{"formula": "Ag₂Zn₂SiO₅", "sg": "#72", "xc": "r2SCAN", "volume of the conventional unit cell (80 atoms) [Å³]": 1051, "volume per atom [Å³]": 13.14}
{"formula": "PbC", "sg": "#166", "xc": "PBEsol", "volume of the conventional unit cell (hexagonal axes) [Å³]": 250.2, "number of formula units Z": 6}
{"formula": "α-NaAlO₂", "xc": "PBE", "volume of the conventional unit cell (hexagonal axes, Z = 3) [Å³]": 117.1, "volume per atom [Å³]": 9.759}
{"formula": "Zr₃Pd₄Sb₄", "sg": "#121", "xc": "PBEsol", "volume of the conventional unit cell [Å³]": 492.4, "number of formula units Z": 2, "volume per atom [Å³]": 22.38}
{"formula": "Pb₂HfNbO₆", "sg": "#123", "xc": "PBE", "volume of the conventional unit cell (10 atoms) [Å³]": 140.5}
{"formula": "La₂ZrZn₉", "sg": "#160", "xc": "r2SCAN", "volume of the conventional unit cell (hexagonal axes, 36 atoms) [Å³]": 662.0}
{"formula": "fcc Fe", "sg": "#225", "xc": "LDA", "remark": "not the ground state; doubtful", "volume of the conventional unit cell [Å³]": 38.42, "number of atoms in the cell": 4}
{"formula": "YNiO3", "sg": "Pnma", "xc": "r2SCAN+rVV10", "volume of the conventional unit cell [Å³]": 208.4, "number of formula units Z": 4, "volume per atom [Å³]": 10.42}
{"formula": "LaY₂Mn₄Sn₄", "sg": "#71", "xc": "PET-OMat-S (machine-learned potential)", "volume of the conventional unit cell [Å³]": 503.4, "number of atoms in the cell": 22}
{"formula": "LiCdSn", "sg": "#194", "xc": "PET-MAD-S 1.6 (machine-learned potential)", "volume of the conventional unit cell [Å³]": 133.9, "number of atoms in the cell": 6}
{"formula": "TiFePdGa", "sg": "F-43m", "xc": "r2SCAN", "volume of the conventional unit cell [Å³]": 222.4, "number of atoms in the cell": 16}
{"formula": "Ni₄CoAl₅", "sg": "#123", "xc": "PBEsol", "volume of the conventional unit cell [Å³]": 116.3, "number of atoms in the cell": 10}
{"formula": "Si₅Ge", "sg": "#156", "xc": "PET-OMAD-S (machine-learned potential)", "volume of the conventional unit cell [Å³]": 122.5, "number of formula units Z": 1}
{"formula": "Sc₂O₂S", "sg": "#71", "xc": "MACE-MPA-0 (machine-learned potential)", "volume of the conventional unit cell [Å³]": 159.7, "number of formula units Z": 2, "volume per atom [Å³]": 15.97}
{"formula": "InPd2Cu", "sg": "Fm-3m", "xc": "HSE06", "volume of the conventional unit cell [Å³]": 247.1, "number of atoms in the cell": 16}
{"formula": "YPdGa", "sg": "#62", "xc": "r2SCAN", "volume of the conventional unit cell [Å³]": 235.2, "number of formula units Z": 4, "volume per atom [Å³]": 19.60}
{"formula": "Ta2AgAl", "sg": "I4/mmm", "xc": "LDA", "volume of the conventional unit cell [Å³]": 129.6, "number of formula units Z": 2}
{"formula": "VReO₆", "sg": "#1", "xc": "r2SCAN+rVV10", "volume of the conventional unit cell (8 atoms) [Å³]": 101.2, "volume per atom [Å³]": 12.65}
{"formula": "Li₂Ni₂Tc₂O₇", "sg": "#12", "xc": "r2SCAN+U", "volume of the conventional unit cell [Å³]": 256.9, "number of formula units Z": 2}
{"formula": "CaCo2Si2", "sg": "I4/mmm", "xc": "BEEF-vdW", "volume of the conventional unit cell (Z = 2) [Å³]": 150.6}
{"formula": "C₉H₈N₂O", "sg": "#2", "xc": "r2SCAN+rVV10", "volume of the conventional unit cell (40 atoms) [Å³]": 361.2}
{"formula": "YNi₂", "sg": "#191", "xc": "LDA", "volume of the conventional unit cell (Z = 1) [Å³]": 48.06}
{"formula": "AgC₆O₂N₂H₅S", "sg": "#14", "xc": "r2SCAN+D4", "volume of the conventional unit cell [Å³]": 703.1, "number of formula units Z": 4, "volume per atom [Å³]": 10.34}
{"formula": "Zr3SnO", "sg": "Pm-3m", "xc": "HISS", "volume of the conventional unit cell [Å³]": 89.58, "number of formula units Z": 1, "volume per atom [Å³]": 17.92}